A native Cu interstitial (Cuᵢ) in sulvanite-type Cu₃NbTe₄ (in the growth limit that most favours this defect) was studied in r2SCAN+rVV10 with HSE06 band edges, where its formation energy with Fermi level in mid gap equals 0.71 eV.